defect chalcopyrite cadmium aluminum selenide | r²SCAN+rVV10 | Cd phonon band center: 100 1/cm | Al phonon band center: 314 1/cm | Se phonon band center: 149 1/cm
Sn (110)/SnS (100) interface | r²SCAN+rVV10 | minimum atom–atom distance between film and substrate: 3.19 Å | dipole potential step across the interface: 0.37 eV
YCoF5 (C2/c), at 300 K | r²SCAN+U | cutoff frequency for 50% of the phonon heat transport in 100 nm grains: 75 1/cm | cutoff frequency for 90% of the phonon heat transport in 100 nm grains: 297 1/cm
VWO4 (Pbcn) | HSE06 | maximum absolute local magnetic moment on W (atomic-sphere integration): 0.46 μB
In4AsP3 (Amm2) | r²SCAN+SOC (remark: The undoped crystal's own electrons and holes change the coefficient by 10 μV/K or more up to 10¹⁸ per cm³ at 900 K, and the second set's often at heavier doping and lower temperature too. Those values hang on the gap, and on giving electrons and holes the same relaxation time. r2SCAN usually makes a gap too narrow. HSE06 gives these bands a gap of 1.06 eV) | intrinsic electrical conductivity in the a direction divided by the relaxation time at 600 K: 0.0023 ×10¹⁸ per Ω m s | intrinsic electrical conductivity in the a direction divided by the relaxation time at 900 K: 0.050 ×10¹⁸ per Ω m s | conductivity-to-relaxation-time ratio (undoped, b direction, 600 K): 0.0022 ×10¹⁸ per Ω m s | conductivity-to-relaxation-time ratio (undoped, b direction, 900 K): 0.047 ×10¹⁸ per Ω m s | σ_c/τ (undoped, 600 K): 0.0022 ×10¹⁸ per Ω m s | σ_c/τ (undoped, 900 K): 0.048 ×10¹⁸ per Ω m s
Ta5Nb6Mo (Cmmm) | r2SCAN | calculated E_gap: 0.0 eV
GaOBr (gallium oxybromide) (Pmmn) | DSH | calculated E_gap: 5.0 eV
Hf2RhPd (C2/m) | r2SCAN | hafnium 5d density of states at the Fermi energy per eV per hafnium atom: 0.82 | rhodium 4d density of states at the Fermi energy per eV per rhodium atom: 0.29 | palladium 4d density of states at the Fermi energy per eV per palladium atom: 0.13
TaHfW3 (I4mm), on the lattice of TaNbW3 | HSE06 | calculated E_gap: 0.0 eV
HfPdCu4 (F-43m) | r2SCAN | bulk modulus B_0: 175 GPa
SnGeF6 (Fm-3m) | r2SCAN | average Bader volume per Sn atom: 20.4 Å^3 | average Bader volume per Ge atom: 5.5 Å^3 | average Bader volume per F atom: 16.3 Å^3
RbNa2BO3 (Pmmn), oxygen-site nitrogen, site 4f at 0.54 0.25 0.66 | r²SCAN with HSE06 band edges (remark: further charges may be stable) | luminescence band width at 300 K for capture of a hole by the defect with charge -1: 0.72 eV
BaIr4Ge6 (I-42m) | r2SCAN | g(E_F): 0.19 per eV per atom
NaLiH6PtO6 (P3) | r²SCAN+D3(BJ) | E_form: -1.2 eV per atom
Au4Cu (I4/mmm) | HSE06 | E_form: 0.0 eV per atom
Ba2B4Se13 (P21/c), Cl on Se's site, site 4e at 0.46 0.23 0.94 | r²SCAN with HSE06 band edges | unpaired-electron count n_unp at a net charge of +1: 0.00 | unpaired-electron count n_unp at a net charge of 0: 1 | unpaired-electron count n_unp at a net charge of -1: 0.00